Calculated properties

We ran DFT (PBEsol) on SrZn$_2$ [P4/nmm] (at the lattice parameters of SrAl$_2$) (remark: doubtful: two programs disagree under PBEsol) and found that its ρ$_0$ × λ (∥ c) is 41.52 10⁻¹⁶ Ω m².
When TiAlSb [P4/nmm] (at the lattice parameters of TiGaSb) is calculated with DFT (PBEsol), the ρ$_0$ × λ (∥ c) is 15.23 10⁻¹⁶ Ω m².
When Mg2LaCu2 [I4/mmm] (on the lattice of Mg2LaPt2) is calculated with DFT (PBEsol), the ρ$_0$ × λ (∥ c) is 10.63 10⁻¹⁶ Ω m².
When PtB [P4/nmm] is calculated with DFT (PBEsol), the ρ$_0$ × λ (∥ c) is 13.30 10⁻¹⁶ Ω m².